Simulation summary

We ran HSE on rhombohedral Rh3Ti (space group R-3m) and found that its unit cell volume (hexagonal axes, Z = 3) is 164.9 Å³. When CaHfNb2O8 (space group I-4m2) is calculated with HSE, the volume of the unit cell (Z = 2) is 326.7 Å³. When hcp Ru is calculated with GGA-PBE, the cell volume V (2 atoms) is 27.56 Å³. We ran LDA on monoclinic EuK2GeSe5 (space group P21/c) and found that its unit-cell volume (36 atoms) is 956.5 Å³ and its volume per atom is 26.57 Å³. We ran GGA-PBEsol on monoclinic Pb2Li2GdCa (space group C2/m) and found that its unit-cell volume is 295.2 Å³ and its number of formula units Z is 2. We ran r2SCAN+rVV10 on monoclinic Y2O4 (space group C2/m) and found that its volume of the conventional unit cell is 152.8 Å³, its number of atoms in the cell is 12 and its volume per atom is 12.73 Å³. We ran r²SCAN on cubic WTi7 (space group Im-3m) and found that its unit-cell volume (Z = 2) is 273.3 Å³. We ran SevenNet-l3i5 (machine-learned potential) on rhombohedral MnAs2FeO6 (space group R3m) and found that its unit-cell volume (hexagonal axes, Z = 3) is 406.3 Å³. When CsPbIBr2 (space group P4/mmm) is calculated with SevenNet-l3i5 (machine-learned potential), the cell volume is 230.5 Å³ and the number of atoms in the cell is 5. When trigonal Ge3S5Se (space group P3m1) is calculated with PBE+D3(BJ), the cell volume V (9 atoms) is 178.7 Å³. When triclinic CuP4S3Br (space group P-1) is calculated with r2SCAN+rVV10, the cell volume V is 841.7 Å³ and the number of formula units Z is 4. When tetragonal BiYO4 (space group I41/amd) is calculated with r²SCAN, the volume of the conventional unit cell is 301.7 Å³, the number of formula units Z is 4 and the volume per atom is 12.57 Å³. When cubic SnInPd (space group F-43m) is calculated with r²SCAN, the volume of the conventional unit cell is 265.2 Å³ and the number of atoms in the cell is 12. When tetragonal Al2Cd2Ca (space group I4/mmm) is calculated with r²SCAN, the volume of the conventional unit cell is 224.3 Å³ and the number of atoms in the cell is 10. When monoclinic NbZrO4 (space group C2/m) is calculated with r²SCAN, the volume of the unit cell is 321.0 Å³ and the number of atoms in the cell is 24. When calcite-type InBO3 is calculated with r²SCAN, the volume of the conventional unit cell (hexagonal axes) is 314.7 Å³ and the number of atoms in the cell is 30.